{"compound": "C3Cr4Cu3Sc2", "space_group": "No. 15", "method": "DFT-r2SCAN", "conventional cell volume [Å³]": 574.1, "number of atoms in the cell": 48, "volume per atom [Å³]": 11.96}